LDA gives Rh (Fm-3m) a conventional cell volume (4 atoms) of 52.88 Å³.
r2SCAN predicts that Ca$_{2}$Zn (I4/mmm, tetragonal) has a conventional cell volume (Z = 2) of 181.5 Å³ and a volume per atom of 30.25 Å³.
SevenNet-l3i5 (machine-learned potential) predicts that ScPb2TaO6 (Pmm2) has a conventional cell volume (Z = 1) of 141.6 Å³.
PET-OMat-S (machine-learned potential) predicts that NaLi$_{2}$As (Fm-3m, cubic) has a conventional cell volume (16 atoms) of 266.3 Å³ and a volume per atom of 16.64 Å³.
r2SCAN+SOC gives HfZr$_{3}$O$_{8}$ (P422, tetragonal) a conventional cell volume of 133.4 Å³, a number of formula units Z of 1 and a volume per atom of 11.11 Å³.
Stillinger-Weber (force field) predicts that CdHg$_{4}$Zn$_{3}$Te$_{8}$ (P3m1, trigonal) has a conventional cell volume of 505.3 Å³ and a number of atoms in the cell of 16.
r2SCAN gives Pd$_{2}$Pt$_{4}$Au (C2/m, monoclinic) a conventional cell volume (14 atoms) of 216.3 Å³.
HSE06 predicts that Cs$_{2}$CdO$_{2}$ (I4/mmm, tetragonal) has a conventional cell volume (Z = 2) of 290.6 Å³.
HSE06 gives BeGeN2 (I-42d) a conventional cell volume of 146.1 Å³ and a number of formula units Z of 4.
PET-OMAD-S (machine-learned potential) gives CdZnSe$_{2}$ (P3m1, trigonal) a conventional cell volume of 100.8 Å³ and a number of formula units Z of 1.
PBEsol gives FeMnCo$_{2}$Pd$_{8}$ (P-31m, trigonal) a conventional cell volume of 164.6 Å³ and a number of atoms in the cell of 12.
r2SCAN gives NaBeBN$_{2}$ (Pbcm, orthorhombic) a conventional cell volume of 216.2 Å³, a number of atoms in the cell of 20 and a volume per atom of 10.81 Å³.
r2SCAN+U+rVV10 gives FePdSbO5 (Cc) a conventional cell volume (Z = 4) of 377.0 Å³.
r2SCAN gives Sr$_{2}$CoPN (P2$_{1}$/m, monoclinic) a conventional cell volume (Z = 2) of 210.6 Å³.
r2SCAN+rVV10 predicts that Tl2GaAlTe4 (I-42m) has a conventional cell volume of 492.6 Å³, a number of formula units Z of 2 and a volume per atom of 30.79 Å³.
AM05 predicts that scacchite (MnCl$_{2}$) (remark: it relaxed far from the starting structure) has a conventional cell volume (hexagonal axes) of 318.2 Å³ and a number of formula units Z of 3.
PBEsol gives AlIn$_{3}$P$_{2}$AsSb (Pm, monoclinic) a conventional cell volume (8 atoms) of 215.2 Å³ and a volume per atom of 26.90 Å³.
LDA gives Ge2Ga2Se5 (P-3m1) a conventional cell volume of 188.9 Å³ and a number of formula units Z of 1.
optB86b-vdW predicts that Co$_{2}$Ni (P4/nmm, tetragonal) has a conventional cell volume (6 atoms) of 63.47 Å³.
r2SCAN+rVV10 gives BiInS$_{3}$ (P2$_{1}$/m, monoclinic) a conventional cell volume of 248.4 Å³ and a number of formula units Z of 2.
PBE+U predicts that Fe$_{2}$TiO$_{5}$ (C2/c, monoclinic) has a conventional cell volume of 344.3 Å³ and a number of atoms in the cell of 32.
mBEEF gives Li$_{3}$Nb$_{3}$Fe$_{2}$OsSn$_{3}$ (Imm2, orthorhombic) a conventional cell volume of 347.2 Å³ and a number of atoms in the cell of 24.
PBE predicts that Sr$_{2}$TiSnO$_{6}$ (P4/mmm, tetragonal) has a conventional cell volume (10 atoms) of 130.4 Å³.
PET-OMat-S (machine-learned potential) predicts that MnNi$_{6}$Ga (P-6m2, hexagonal) has a conventional cell volume of 90.78 Å³ and a number of formula units Z of 1.